{"formula": "beta-Li3PO4", "sg": "Pmn21", "xc": "r2SCAN meta-GGA", "maximum electromechanical coupling coefficient k_t² [%]": 5.3, "d33,max [pC/N]": 6.1, "piezoelectric coefficient e33 along the direction of its maximum [C/m2]": 0.64, "largest thin-film transverse piezoelectric coefficient e31,f [C/m2]": 0.52, "highest longitudinal piezoelectric g constant [mV m/N]": 108.0, "largest ratio of the squared effective piezoelectric coefficient e31,f to the absolute permittivity [GPa]": 5.1}
{"formula": "Li2BaSiS4", "sg": "I-42m, No. 121", "xc": "r2SCAN meta-GGA", "maximum electromechanical coupling coefficient k_t² [%]": 0.8, "d33,max [pC/N]": 3.7, "piezoelectric coefficient e33 along the direction of its maximum [C/m2]": 0.21, "largest thin-film transverse piezoelectric coefficient e31,f [C/m2]": 0.34, "highest longitudinal piezoelectric g constant [mV m/N]": 47.9, "largest ratio of the squared effective piezoelectric coefficient e31,f to the absolute permittivity [GPa]": 1.4}
{"formula": "NaLi2TaS4", "sg": "I-42m", "xc": "r2SCAN meta-GGA", "maximum electromechanical coupling coefficient k_t² [%]": 2.9, "piezoelectric coefficient e33 along the direction of its maximum [C/m2]": 0.29, "largest thin-film transverse piezoelectric coefficient e31,f [C/m2]": 0.50, "largest ratio of the squared effective piezoelectric coefficient e31,f to the absolute permittivity [GPa]": 3.6, "hydrostatic piezoelectric coefficient dh [pC/N]": 0.0, "max. thickness-shear k² [%]": 12.5}
{"formula": "Li2PO2N", "sg": "Cmc21", "xc": "r²SCAN+rVV10", "maximum electromechanical coupling coefficient k_t² [%]": 5.3, "d33,max [pC/N]": 5.2, "piezoelectric coefficient e33 along the direction of its maximum [C/m2]": 0.94, "largest thin-film transverse piezoelectric coefficient e31,f [C/m2]": 0.66, "highest longitudinal piezoelectric g constant [mV m/N]": 69.5, "largest ratio of the squared effective piezoelectric coefficient e31,f to the absolute permittivity [GPa]": 6.1}
{"formula": "Cs2NbSCl5", "sg": "I4mm, No. 107", "xc": "r²SCAN+rVV10", "maximum electromechanical coupling coefficient k_t² [%]": 0.1, "d33,max [pC/N]": 1.3, "piezoelectric coefficient e33 along the direction of its maximum [C/m2]": 0.03, "largest thin-film transverse piezoelectric coefficient e31,f [C/m2]": 0.02, "highest longitudinal piezoelectric g constant [mV m/N]": 24.7, "largest ratio of the squared effective piezoelectric coefficient e31,f to the absolute permittivity [GPa]": 0.0}
{"formula": "KGeBr3", "sg": "R3c, No. 161", "xc": "r²SCAN+rVV10", "maximum electromechanical coupling coefficient k_t² [%]": 46.5, "piezoelectric coefficient e33 along the direction of its maximum [C/m2]": 0.91, "largest thin-film transverse piezoelectric coefficient e31,f [C/m2]": 0.42, "largest ratio of the squared effective piezoelectric coefficient e31,f to the absolute permittivity [GPa]": 1.3, "hydrostatic piezoelectric coefficient dh [pC/N]": 88.2, "max. thickness-shear k² [%]": 19.5}
{"formula": "KSrF3", "sg": "R3c, No. 161", "xc": "r2SCAN meta-GGA", "maximum electromechanical coupling coefficient k_t² [%]": 0.2, "d33,max [pC/N]": 6.0, "piezoelectric coefficient e33 along the direction of its maximum [C/m2]": 0.07, "highest longitudinal piezoelectric g constant [mV m/N]": 101.4, "hydrostatic piezoelectric coefficient dh [pC/N]": 0.2, "highest piezoelectric charge constant in shear [pC/N]": 6.7}
{"formula": "LaBiNb2O8", "sg": "C2, No. 5", "xc": "r2SCAN meta-GGA", "maximum electromechanical coupling coefficient k_t² [%]": 9.3, "d33,max [pC/N]": 40.6, "piezoelectric coefficient e33 along the direction of its maximum [C/m2]": 2.66, "largest thin-film transverse piezoelectric coefficient e31,f [C/m2]": 3.35, "highest longitudinal piezoelectric g constant [mV m/N]": 78.2, "largest ratio of the squared effective piezoelectric coefficient e31,f to the absolute permittivity [GPa]": 24.8}